Calculations on ScTi4N5 in Immm with r2SCAN yield a net moment of 0.0 μB/atom.
With PBEsol, we obtain for CaTi2Au3 in P4/mmm a net moment of 0.2 μB/atom.
Calculations on HgCoPu2O8 in Cmmm with r2SCAN+U yield a net moment of 0.0 μB/atom.
Calculations on Li2NiBr5 in Cm (biaxially strained by +0.8% in the (010) plane) with HSE12 yield a net moment of 0.0 μB/atom.